DFT (r2SCAN) gives RbPtF6 in P-1 an energy above the convex hull of 0.0 meV/atom, an energy of cohesion of 3.40 eV/atom, a density of 5.23 g/cm^3 and a formation energy with SOC of -1.983 eV/atom.

DFT (r2SCAN) gives Zn2InGaO5 in P63/mmc an avg. on-site spring constant k of Zn of 170 N/m, an avg. on-site spring constant k of In of 267 N/m, an avg. on-site spring constant k of Ga of 316 N/m and an avg. on-site spring constant k of O of 207 N/m.

r2SCAN with HSE06 band edges predicts that fluorine replacing selenium in ordered CuAlTe0.5Se1.5 in C2 (4c site at fractional coordinates (0.25, 0.26, 0.75), growth optimized for forming this defect) has an E_form at the VBM (q = +1) of 1.12 eV, an E_form at the VBM (q = 0) of 2.73 eV and an E_form at the VBM (q = -1) of 4.12 eV.

r2SCAN+rVV10 gives SrCa2Sb2 in P-3m1 (at T = 300 K) an a-axis lattice thermal conductivity of 2.9 W/(m K), a phonon thermal conductivity along b of 2.9 W/(m K) and a κ_L,c of 3.4 W/(m K).

r2SCAN+rVV10 predicts that TlIn4Bi3 in I4/mcm has a calculated band gap of 0.0 eV.

DFT (r2SCAN) gives the (111) surface of FeBe3 in Pm-3m a specific surface energy of 2.6 J m⁻².

DFT (r2SCAN) gives CuHg2InS4 in Pmn21 a phonon contribution to the Helmholtz free energy (T = 50 K) of 29 meV/atom, a phonon contribution to the Helmholtz free energy (T = 100 K) of 23 meV/atom, a phonon contribution to the Helmholtz free energy (T = 200 K) of -1 meV/atom, a phonon contribution to the Helmholtz free energy (T = 298 K) of -36 meV/atom, a phonon contribution to the Helmholtz free energy (T = 600 K) of -186 meV/atom and a phonon contribution to the Helmholtz free energy (T = 1000 K) of -443 meV/atom.

DFT (r2SCAN) predicts that Nb5Al4 in P63/mcm has a DOS at the Fermi level of 0.52 per eV per atom.

DFT (r2SCAN) gives La6Ir4Ag in Cmcm a V_zz(Ag) of 0.81 ×10²¹ V/m².

MACE-MPA-0 (machine-learned potential) predicts that Co2Ni2IrAl5 in C2/m has a volume of 12 Å^3/atom.

DFT (r2SCAN) gives La2In8Al in P4/mmm an imaginary part of the interband dielectric function at 0.5 eV of 118, an imaginary part of the interband dielectric function at 0.75 eV of 71, an imaginary part of the interband dielectric function at 1 eV of 49, an imaginary part of the interband dielectric function at 1.25 eV of 39, an imaginary part of the interband dielectric function at 1.5 eV of 31 and an imaginary part of the interband dielectric function at 2 eV of 19.

DFT (r2SCAN) predicts that La6NiSn2 in Fm-3m has an a-axis lattice constant of 10.38 angstrom, a density of 6.700 g/cm^3, an average distance from each atom to its closest neighbor of 2.884 angstrom and a shortest interatomic distance d_min of 2.659 angstrom.